First-principles data

| Compound | Symmetry | Functional | Result |
|---|---|---|---|
| KV2O7Se | Pnma | r²SCAN+U | m*_h,b 21 m0 |
| Mg3HgSn2Se8 | C2/m | r²SCAN+rVV10 | density ρ 5.63 g/cm³; decomposition energy ΔE_d (compound minus competing phases) 44 meV atom⁻¹; crystal binding energy relative to isolated atoms 3.29 eV atom⁻¹ |
| Mn4La3BaO12 | Im-3m | r²SCAN+U | cell volume per atom 11.9 Å3/atom |
| AlAg2La | P6_3/mmc | r²SCAN | interband contribution to ε_2 at 0.5 eV 68; interband contribution to ε_2 at 0.75 eV 32; interband contribution to ε_2 at 1 eV 14; interband contribution to ε_2 at 1.25 eV 16; interband contribution to ε_2 at 1.5 eV 18; interband contribution to ε_2 at 2 eV 15 |